## NiP2Se6 (C2, No. 5), conduction-band electrons
HSE06 + SOC results
highest power factor over relaxation time (300 K): 15 ×10¹⁰ W/(m K² s)
highest power factor over relaxation time (600 K): 32 ×10¹⁰ W/(m K² s)
highest power factor over relaxation time (900 K): 40 ×10¹⁰ W/(m K² s)

## K3(B12H12)Br (R-3m, No. 166), holes
r²SCAN + SOC results
highest power factor over relaxation time (300 K): 9.8 ×10¹⁰ W/(m K² s)
highest power factor over relaxation time (600 K): 9.8 ×10¹⁰ W/(m K² s)
highest power factor over relaxation time (900 K): 8.9 ×10¹⁰ W/(m K² s)

## YSbF8 (P21/m, No. 11), holes
r²SCAN + SOC results
remark: The holes are so heavy that they may hop rather than move in bands, which the calculation assumes
highest power factor over relaxation time (300 K): 5.5 ×10¹⁰ W/(m K² s)
highest power factor over relaxation time (600 K): 4.2 ×10¹⁰ W/(m K² s)
highest power factor over relaxation time (900 K): 3.4 ×10¹⁰ W/(m K² s)

## BaAl2Te4 (barium aluminum telluride) (P4/nbm, No. 125), holes
r²SCAN + SOC results
highest power factor over relaxation time (300 K): 8.5 ×10¹⁰ W/(m K² s)
highest power factor over relaxation time (600 K): 21 ×10¹⁰ W/(m K² s)
highest power factor over relaxation time (900 K): 27 ×10¹⁰ W/(m K² s)

## Y4C7 (yttrium carbide) (P21/c, No. 14), conduction-band electrons
r²SCAN + SOC results
remark: The undoped crystal's own electrons and holes change the coefficient by 10 μV/K or more up to 10¹⁹ per cm³ at 900 K, and the second set's often at heavier doping and lower temperature too. Those values hang on the gap, and on giving electrons and holes the same relaxation time. r2SCAN usually makes a gap too narrow. HSE06 gives these bands a gap of 1.19 eV
highest power factor over relaxation time (300 K): 14 ×10¹⁰ W/(m K² s)
highest power factor over relaxation time (600 K): 28 ×10¹⁰ W/(m K² s)
highest power factor over relaxation time (900 K): 37 ×10¹⁰ W/(m K² s)

## AgPSe3F6 (C2/m, No. 12), conduction-band electrons
HSE06 + SOC results
highest power factor over relaxation time (300 K): 6.0 ×10¹⁰ W/(m K² s)
highest power factor over relaxation time (600 K): 8.5 ×10¹⁰ W/(m K² s)
highest power factor over relaxation time (900 K): 10 ×10¹⁰ W/(m K² s)

## NaCl-type holmium bismuthide, holes
HSE06 hybrid DFT results
highest power factor over relaxation time (300 K): 0.23 ×10¹⁰ W/(m K² s)
highest power factor over relaxation time (600 K): 0.91 ×10¹⁰ W/(m K² s)
highest power factor over relaxation time (900 K): 1.9 ×10¹⁰ W/(m K² s)

## Cu2ZnSiTeSe3 (Cm, No. 8), holes
r²SCAN + SOC results
remark: The undoped crystal's own electrons and holes change the coefficient by 10 μV/K or more up to 10¹⁸ per cm³ at 600 K and up to 10¹⁹ at 900 K, and the second set's often at heavier doping and lower temperature too. Those values, of which some even have their sign reversed, hang on the gap, and on giving electrons and holes the same relaxation time. r2SCAN usually makes a gap too narrow. HSE06 gives these bands a gap of 1.27 eV
highest power factor over relaxation time (300 K): 16 ×10¹⁰ W/(m K² s)
highest power factor over relaxation time (600 K): 42 ×10¹⁰ W/(m K² s)
highest power factor over relaxation time (900 K): 65 ×10¹⁰ W/(m K² s)

## kesterite-type copper magnesium tin selenide, conduction-band electrons
r²SCAN + SOC results
remark: The undoped crystal's own electrons and holes change the coefficient by 10 μV/K or more up to 10¹⁸ per cm³ at 600 K and up to 10¹⁹ at 900 K, and the second set's often at heavier doping and lower temperature too. Those values hang on the gap, and on giving electrons and holes the same relaxation time. r2SCAN usually makes a gap too narrow. HSE06 gives these bands a gap of 0.93 eV
highest power factor over relaxation time (with a coefficient of at least 100 microvolt per K, 300 K): 0.93 ×10¹⁰ W/(m K² s)
highest power factor over relaxation time (with a coefficient of at least 100 microvolt per K, 600 K): 12 ×10¹⁰ W/(m K² s)

## In4SeS3 (Pmn21, No. 31), holes
r²SCAN + SOC results
remark: The undoped crystal's own electrons and holes change the coefficient by 10 μV/K or more up to 10¹⁸ per cm³ at 900 K, and the second set's often at heavier doping and lower temperature too. Those values hang on the gap, and on giving electrons and holes the same relaxation time. r2SCAN usually makes a gap too narrow. HSE06 gives these bands a gap of 1.48 eV
highest power factor over relaxation time (300 K): 14 ×10¹⁰ W/(m K² s)
highest power factor over relaxation time (600 K): 23 ×10¹⁰ W/(m K² s)
highest power factor over relaxation time (900 K): 24 ×10¹⁰ W/(m K² s)

## cubic praseodymium aluminate, holes
r²SCAN + SOC results
highest power factor over relaxation time (300 K): 16 ×10¹⁰ W/(m K² s)
highest power factor over relaxation time (600 K): 50 ×10¹⁰ W/(m K² s)
highest power factor over relaxation time (900 K): 83 ×10¹⁰ W/(m K² s)

## BaMg2Hf2O7 (I4/mmm), holes
HSE06 + SOC results
highest power factor over relaxation time (300 K): 13 ×10¹⁰ W/(m K² s)
highest power factor over relaxation time (600 K): 26 ×10¹⁰ W/(m K² s)
highest power factor over relaxation time (900 K): 40 ×10¹⁰ W/(m K² s)